{"formula": "Mg3InGa7", "sg": "Cmcm", "xc": "DFT-r2SCAN", "N(E_F) [per eV per atom]": 0.29}
{"formula": "Hf2VAl3", "sg": "R-3m", "xc": "DFT-r2SCAN", "N(E_F) [per eV per atom]": 0.26}
{"formula": "La4YMg", "sg": "P4/mmm", "xc": "DFT-r2SCAN", "N(E_F) [per eV per atom]": 0.89}
{"formula": "RhPd14Ga", "sg": "Amm2", "xc": "DFT-r2SCAN", "N(E_F) [per eV per atom]": 1.15}
{"formula": "HfMo7", "sg": "Im-3m", "xc": "DFT-r2SCAN", "N(E_F) [per eV per atom]": 0.47}
{"formula": "TiRhPdGe", "sg": "I-4m2", "xc": "DFT-r2SCAN", "N(E_F) [per eV per atom]": 0.66}
{"formula": "Sc3NiGa3", "sg": "C2/m", "xc": "DFT-r2SCAN", "N(E_F) [per eV per atom]": 0.49}
{"formula": "TaNbGa2", "sg": "Pmc21", "xc": "DFT-r2SCAN", "N(E_F) [per eV per atom]": 0.18}
{"formula": "CaLaAg4Si4", "sg": "P4/mmm", "xc": "DFT-r2SCAN", "N(E_F) [per eV per atom]": 0.26}
{"formula": "Ca2Cu2Sn3", "sg": "C2/m", "xc": "DFT-r2SCAN", "N(E_F) [per eV per atom]": 0.48}
{"formula": "Sr2Pt3ZnSi4", "sg": "P-4m2", "xc": "DFT-r2SCAN", "N(E_F) [per eV per atom]": 0.36}
{"formula": "Au5Zn2", "sg": "Ibam", "xc": "DFT-r2SCAN", "N(E_F) [per eV per atom]": 0.23}